Formula, Symmetry, Functional, Remark, Result
SnSe2, R-3m, r2SCAN with spin–orbit coupling, "The undoped crystal's own electrons and holes change the coefficient by 10 μV/K or more up to 10¹⁹ per cm³ at 600 K and up to 10²⁰ at 900 K, and the second set's often at heavier doping and lower temperature too. Those values, of which some even have their sign reversed, hang on the gap, and on giving electrons and holes the same relaxation time. r2SCAN usually makes a gap too narrow. HSE06 gives these bands a gap of 0.95 eV", σaa/τ at zero doping and T = 300 K 8.7e-05 ×10¹⁸ per Ω m s; σaa/τ at zero doping and T = 600 K 0.081 ×10¹⁸ per Ω m s; σaa/τ at zero doping and T = 900 K 0.97 ×10¹⁸ per Ω m s; c-axis electrical conductivity per relaxation time σ/τ of the undoped material at 300 K 8.1e-05 ×10¹⁸ per Ω m s; c-axis electrical conductivity per relaxation time σ/τ of the undoped material at 600 K 0.069 ×10¹⁸ per Ω m s; c-axis electrical conductivity per relaxation time σ/τ of the undoped material at 900 K 0.78 ×10¹⁸ per Ω m s
orthorhombic Sn₂OCN₂, "Pccn, orthorhombic", r2SCAN with spin–orbit coupling, -, σaa/τ at zero doping and T = 900 K 0.00033 ×10¹⁸ per Ω m s; undoped conductivity σ along lattice vector b divided by scattering time τ at 900 K 0.00045 ×10¹⁸ per Ω m s; c-axis electrical conductivity per relaxation time σ/τ of the undoped material at 900 K 0.00018 ×10¹⁸ per Ω m s
orthorhombic CdYb₂Sb₂, "Cmc2₁, orthorhombic", r2SCAN with spin–orbit coupling, "The undoped crystal's own electrons and holes change the coefficient by 10 μV/K or more up to 10²¹ per cm³ at 300 K, up to 10²¹ at 600 K and up to 10²¹ at 900 K, and the second set's often at heavier doping and lower temperature too. Those values, of which some even have their sign reversed, hang on the overlap, and on giving electrons and holes the same relaxation time. r2SCAN can close a real gap. HSE06 gives these bands no gap; The holes are so heavy that they may hop rather than move in bands, which the calculation assumes", electrical conductivity per relaxation time σ/τ of the undoped material at 300 K 19 ×10¹⁸ per Ω m s; electrical conductivity per relaxation time σ/τ of the undoped material at 600 K 37 ×10¹⁸ per Ω m s; electrical conductivity per relaxation time σ/τ of the undoped material at 900 K 53 ×10¹⁸ per Ω m s
rhombohedral SbSiTe₃, "R-3, rhombohedral", r2SCAN with spin–orbit coupling, "The undoped crystal's own electrons and holes change the coefficient by 10 μV/K or more up to 10¹⁸ per cm³ at 600 K and up to 10¹⁹ at 900 K, and the second set's often at heavier doping and lower temperature too. Those values hang on the gap, and on giving electrons and holes the same relaxation time. r2SCAN usually makes a gap too narrow. HSE06 gives these bands a gap of 0.66 eV", electrical conductivity per relaxation time σ/τ of the undoped material at 300 K 5.7e-05 ×10¹⁸ per Ω m s; electrical conductivity per relaxation time σ/τ of the undoped material at 600 K 0.024 ×10¹⁸ per Ω m s; electrical conductivity per relaxation time σ/τ of the undoped material at 900 K 0.24 ×10¹⁸ per Ω m s
monoclinic Pt₂CuS₄, "P2/m, monoclinic", r2SCAN with spin–orbit coupling, "The undoped crystal's own electrons and holes change the coefficient by 10 μV/K or more up to 10¹⁹ per cm³ at 600 K and up to 10²⁰ at 900 K, and the second set's often at heavier doping and lower temperature too. Those values, of which some even have their sign reversed, hang on the gap, and on giving electrons and holes the same relaxation time. r2SCAN usually makes a gap too narrow. HSE06 gives these bands a gap of 0.98 eV", undoped electrical conductivity over relaxation time along the third principal axis at 300 K 0.0016 ×10¹⁸ per Ω m s; undoped electrical conductivity over relaxation time along the third principal axis at 600 K 0.16 ×10¹⁸ per Ω m s; undoped electrical conductivity over relaxation time along the third principal axis at 900 K 1.0 ×10¹⁸ per Ω m s
Ba3Hf2S7, I4/mmm, HSE06 with spin–orbit coupling, -, electrical conductivity per relaxation time σ/τ of the undoped material at 900 K 0.0013 ×10¹⁸ per Ω m s
tetragonal TiBaN₂, "P4/nmm, tetragonal", r2SCAN with spin–orbit coupling, "The undoped crystal's own electrons and holes change the coefficient by 10 μV/K or more up to 10¹⁸ per cm³ at 900 K, and the second set's often at heavier doping and lower temperature too. Those values hang on the gap, and on giving electrons and holes the same relaxation time. r2SCAN usually makes a gap too narrow. HSE06 gives these bands a gap of 1.74 eV", electrical conductivity per relaxation time σ/τ of the undoped material at 600 K 0.0013 ×10¹⁸ per Ω m s; electrical conductivity per relaxation time σ/τ of the undoped material at 900 K 0.049 ×10¹⁸ per Ω m s
orthorhombic SnCa₂, -, HSE06 with spin–orbit coupling, -, electrical conductivity per relaxation time σ/τ of the undoped material at 300 K 0.0012 ×10¹⁸ per Ω m s; electrical conductivity per relaxation time σ/τ of the undoped material at 600 K 0.14 ×10¹⁸ per Ω m s; electrical conductivity per relaxation time σ/τ of the undoped material at 900 K 0.84 ×10¹⁸ per Ω m s